Simulation summary

Q: What does DFT (r2SCAN) give for Mg2Rh3As (R-3m, no. 166)?
A: The ΔEf is -0.53 eV atom⁻¹.